DFT (r2SCAN) predicts that Ni3Sn2 with Pt substituted for 6 of the 12 Ni atoms and Zn for 4 of the 8 Sn atoms (remark: it fails the test of stability) has a volume change relative to the constituent elements of -4.60 %, a formation enthalpy ΔH_f of -0.383 eV/atom and an energy above competing phases of 0.070 eV/atom. PET-OMAD-S (machine-learned potential) gives CaAgSb in #186 an absolute entropy at 298.15 K of 123.42 J/(mol K). DFT (r2SCAN) predicts that HfTi2Zn3 in #164 has an energy above the convex hull of 37 meV per atom, an E_coh of 3.58 eV/atom, a DOS(E_F) of 0.24 per eV per atom, an unrenormalised electronic heat capacity coefficient of 3.36 mJ/(mol K²), a crystallographic density D_x of 8.10 g/cm3 and a DFT+SOC formation energy of -0.220 eV/atom. DFT (r2SCAN) gives Ag3Sn with Cu on 4 of 18 Ag sites and Pb on 1 of 6 Sn sites (remark: it fails the test of stability) a volume change relative to the constituent elements of -5.34 %, a formation enthalpy ΔH_f of 0.0433 eV/atom and an energy above competing phases of 0.063 eV/atom. DFT (r2SCAN) gives PtIn2 with Au substituted for 2 of the 7 Pt atoms and Sn for 1 of the 14 In atoms a volume change relative to the constituent elements of -2.42 %, a formation enthalpy ΔH_f of -0.529 eV/atom and an energy above competing phases of -0.011 eV/atom. PBEsol+DMFT predicts that VAu in #129 (on the lattice of TiAu) has a Sommerfeld parameter γ of 20.76 mJ/(mol K²). DFT (r2SCAN) predicts that Y2HfP3 in P-3m1 has an energy above the convex hull of 10 meV per atom, an E_coh of 5.84 eV/atom, a DOS(E_F) of 0.23 per eV per atom, an unrenormalised electronic heat capacity coefficient of 3.24 mJ/(mol K²), a crystallographic density D_x of 5.94 g/cm3 and a DFT+SOC formation energy of -1.715 eV/atom. PBEsol+DMFT gives YRu2SiP in #107 (on the lattice of YFe2SiP) a Sommerfeld parameter γ of 4.545 mJ/(mol K²). PBEsol+DMFT at 600 K with a fixed double counting predicts that Ti4GaN2 in #63 has a relative DMFT spectral weight of the magnetic ions at the poorer gap edge (taken as 0 for no gap or a gap set by a wide band) of 0.00 % and an electronic heat capacity coefficient by DMFT of 9.8 mJ/(mol K²). DFT (r2SCAN) predicts that BaAgF6 in R-3m has an energy above the convex hull of 11 meV per atom, an E_coh of 3.51 eV/atom, a DOS(E_F) of 0.40 per eV per atom, an unrenormalised electronic heat capacity coefficient of 7.52 mJ/(mol K²) and a crystallographic density D_x of 5.04 g/cm3. DFT (r2SCAN) gives La2SnO2S3 in Pnma an isochoric heat capacity C_V at T = 50 K of 48.8 J/(mol K), an isochoric heat capacity C_V at T = 100 K of 102.4 J/(mol K), an isochoric heat capacity C_V at T = 200 K of 156.8 J/(mol K), an isochoric heat capacity C_V at T = 298 K of 177.6 J/(mol K), an isochoric heat capacity C_V at T = 600 K of 193.6 J/(mol K) and an isochoric heat capacity C_V at T = 1000 K of 197.6 J/(mol K). r²SCAN, harmonic, at constant volume predicts that L21 Co2NbAl has an isochoric heat capacity at 298 K from r2SCAN harmonic lattice dynamics of 89.6 J/(mol K). a learned potential, quasi-harmonic to first order, at constant pressure, without any electrons' part, on a structure that the potential relaxed and DFT didn't gives Ti2NbB4 in #44 a heat capacity at constant pressure at 300 K by a learned potential of 116.2 J/(mol K). DFT (r2SCAN) predicts that ErCo9Si2 in #141 has an energy above the convex hull of 92 meV per atom, a DOS(E_F) of 0.80 per eV per atom, an unrenormalised electronic heat capacity coefficient of 22.7 mJ/(mol K²), a crystallographic density D_x of 8.66 g/cm3 and a net non-4f magnetic moment of 12.58 μB per formula unit. DFT (r2SCAN) predicts that inverse Heusler Mn2RhGa in #216 has an energy above the convex hull of 4 meV per atom, an E_coh of 4.11 eV/atom, a DOS(E_F) of 0.55 per eV per atom, an unrenormalised electronic heat capacity coefficient of 5.16 mJ/(mol K²) and a crystallographic density D_x of 8.43 g/cm3. PBEsol+DMFT gives Ta3W2Mo in #123 a Sommerfeld parameter γ of 10.998 mJ/(mol K²). DFT (r2SCAN) gives ScPd5Al2 in #139 an energy above the convex hull of 0.0 meV per atom, an E_coh of 4.91 eV/atom, a DOS(E_F) of 0.23 per eV per atom, an unrenormalised electronic heat capacity coefficient of 4.32 mJ/(mol K²) and a crystallographic density D_x of 8.77 g/cm3. DFT (r2SCAN) predicts that Ta2Nb5Co6 in #166 has an energy above the convex hull of 48 meV per atom, an E_coh of 5.98 eV/atom, a DOS(E_F) of 0.90 per eV per atom, an unrenormalised electronic heat capacity coefficient of 27.7 mJ/(mol K²), a crystallographic density D_x of 10.51 g/cm3 and a DFT+SOC formation energy of -0.100 eV/atom. DFT (r2SCAN) gives Al2HF5 in #5 a mean linear expansion coefficient α at 300 K of 17.15 10⁻⁶/K, a Grüneisen γ(300 K) of 0.721, a molar heat capacity at constant pressure and 300 K of 135.76 J/(mol K) and an absolute entropy at 298.15 K of 118.00 J/(mol K). DFT (r2SCAN) gives Co3Ni4Pt4 in #71 an energy above the convex hull of 25 meV per atom, an E_coh of 5.15 eV/atom, a DOS(E_F) of 0.92 per eV per atom, an unrenormalised electronic heat capacity coefficient of 23.8 mJ/(mol K²), a crystallographic density D_x of 14.33 g/cm3 and a DFT+SOC formation energy of -0.094 eV/atom. r²SCAN+U predicts that Cs2KMnF6 in #139 has a 50 K vibrational entropy of 50 J/(mol K), a 100 K vibrational entropy of 129 J/(mol K), a 200 K vibrational entropy of 251 J/(mol K), a 298 K vibrational entropy of 337 J/(mol K), a 600 K vibrational entropy of 502 J/(mol K) and a 1000 K vibrational entropy of 627 J/(mol K). r²SCAN+rVV10 predicts that La4PTe2S in #10 has an energy above the convex hull of 0.0 meV per atom, an E_coh of 5.61 eV/atom, a DOS(E_F) of 0.44 per eV per atom, an unrenormalised electronic heat capacity coefficient of 8.32 mJ/(mol K²), a crystallographic density D_x of 6.06 g/cm3 and a DFT+SOC formation energy of -2.037 eV/atom. DFT (r2SCAN) gives Ti3Se in #63 a 50 K vibrational entropy of 5.2 J/(mol K), a 100 K vibrational entropy of 26.4 J/(mol K), a 200 K vibrational entropy of 73.2 J/(mol K), a 298 K vibrational entropy of 107.6 J/(mol K), a 600 K vibrational entropy of 174.0 J/(mol K) and a 1000 K vibrational entropy of 224.4 J/(mol K). PBEsol+DMFT gives MoPd2Au2 in #164 a Sommerfeld parameter γ of 7.655 mJ/(mol K²).